Calculated properties

tetragonal Bi2Ca2SrBaO (space group I4mm, #107) by PBEsol => unit cell volume (Z = 2) 410.4 Å³
tetragonal TlMg5Ag4 (space group P4/mmm, #123) by PET-OMat-S (machine-learned potential) => unit cell volume 197.0 Å³, number of atoms in the cell 10
hexagonal cupric oxide (space group P6_222, #180) by r2SCAN+U => unit cell volume 58.86 Å³, number of atoms in the cell 6
cubic hafnium oxide (space group Fm-3m, #225) by LDA => unit cell volume 124.9 Å³, number of formula units Z 4, volume per atom 10.41 Å³
tetragonal ordered HfTaTe0.25Se0.75 (space group I4mm, #107) by r2SCAN+rVV10+SOC => unit cell volume 499.5 Å³, number of atoms in the cell 24
In2MnTeO8 (space group Cmmm) by r2SCAN+rVV10 => unit cell volume (Z = 2) 278.4 Å³
rutile TiO2 (space group P42/mnm) by PBEsol => unit cell volume (Z = 2) 62.22 Å³
HfMo2N3 (space group P-3m1) by PET-OMAD-S (machine-learned potential) => unit cell volume (Z = 1) 62.19 Å³
L10 PdNi by PET-OMat-S (machine-learned potential) => unit cell volume 26.35 Å³, number of atoms in the cell 2
tetragonal Ir3Mn (space group I4/mmm, #139) by r²SCAN => unit cell volume 222.9 Å³, number of atoms in the cell 16
beta′-AlTiNi2 by rVV10 => unit cell volume (16 atoms) 206.9 Å³, volume per atom 12.93 Å³
tetragonal ordered NaIn0.5Ga0.5O2 (space group I-4, #82) by HSE06 => unit cell volume (16 atoms) 230.6 Å³, volume per atom 14.41 Å³
cubic Ag3LiO2 (space group Pn-3m, #224) by r²SCAN => unit cell volume 173.1 Å³, number of atoms in the cell 12
cubic Ni12PdDy6Mg4 (space group Im-3m, #229) by PBE => unit cell volume 765.0 Å³, number of formula units Z 2
tetragonal CaBa2F6 (space group I4/mmm, #139) by PET-MAD-S 1.6 (machine-learned potential) => unit cell volume (Z = 2) 303.9 Å³, volume per atom 16.88 Å³
cubic Mn3Cu4LaO12 (space group Im-3, #204) by r²SCAN => unit cell volume (Z = 2) 397.2 Å³
hexagonal NdCsO2 (space group P6_3/mmc, #194) by r²SCAN => unit cell volume 161.9 Å³, number of atoms in the cell 8
tetragonal Cd2Fe6CN (space group P4/mmm, #123) by PBE => unit cell volume 118.9 Å³, number of atoms in the cell 10
orthorhombic Cu5Pt6Ge (space group Cmmm, #65) by r²SCAN => unit cell volume (Z = 2) 327.1 Å³
Al2V6O9 (space group C2/m) by r2SCAN+U => unit cell volume (Z = 2) 332.9 Å³
tetragonal PdKRb2F6 (space group I4/m, #87) by vdW-DF3-opt1 => unit cell volume (Z = 2) 349.9 Å³
cubic mercury telluride (space group F-43m, #216) by PBEsol => unit cell volume 276.9 Å³, number of formula units Z 4
monoclinic tetrahydroxydiboron (space group P2_1/c, #14) by vdW-DF-cx => unit cell volume 356.0 Å³, number of formula units Z 4, volume per atom 8.900 Å³
Sc5SiSeS3 (space group Cm) by HSE06 => unit cell volume (Z = 2) 372.8 Å³
tetragonal AgZn (space group P4/nmm, #129) by r²SCAN => unit cell volume (4 atoms) 62.44 Å³, volume per atom 15.61 Å³
hexagonal Al2MoV3C2 (space group P6_3/mmc, #194) by r²SCAN => unit cell volume 390.1 Å³, number of formula units Z 4
orthorhombic Pd2FeMn (space group Pmmm, #47) by PBEsol => unit cell volume 53.94 Å³, number of atoms in the cell 4
trigonal Ca2SrO3 (space group P-3m1, #164) by HSE06 => unit cell volume (Z = 1) 89.22 Å³
orthorhombic ScTe2 (space group Immm, #71) by r2SCAN+rVV10 => unit cell volume (12 atoms) 325.3 Å³
MgB2F8 (space group C2/m) by r2SCAN+D3(BJ) => unit cell volume 248.7 Å³, number of atoms in the cell 22
orthorhombic In2NiTb (space group Cmcm, #63) by PBE => unit cell volume 338.4 Å³, number of formula units Z 4, volume per atom 21.15 Å³
tetragonal ordered PdCoSi0.75Ge0.25 (space group I4mm, #107) by PBEsol => unit cell volume 301.7 Å³, number of atoms in the cell 24